Calculated properties

Formula  Symmetry  Theory  Result
BeHBO3  Cc  DFT-r2SCAN  conventional cell volume 168.0 Å³; number of atoms in the cell 24
GeI2 (germanium(II) iodide)  P4_12_12  DFT-r2SCAN  unit cell volume 472.7 Å³; number of atoms in the cell 12
BiCrO3  Pnma  DFT-HSE06  unit cell volume (20 atoms) 230.8 Å³
HfZr4C2N3  R-3m  DFT-PBE  unit cell volume (hexagonal axes) 373.3 Å³; number of formula units Z 3; volume per atom 12.44 Å³
CeNi4B  P6/mmm  DFT-PBE  volume of the conventional unit cell (12 atoms) 152.4 Å³
ScNiSn  Pnma  DFT-r2SCAN  cell volume 215.9 Å³; number of atoms in the cell 12
CaInI3  R3m  DFT-HSE06  unit cell volume (hexagonal axes, Z = 3) 724.2 Å³
CsRb4P4  C2/m  r2SCAN+rVV10  conventional cell volume (18 atoms) 560.2 Å³